formula, symmetry, functional, result
Li7Co5O12, P-1, r2SCAN+U, unit cell volume (Z = 1) 191.0 Å³
Be2Bi3SbSi2, C2, SCAN+rVV10, unit cell volume 417.1 Å³; number of formula units Z 2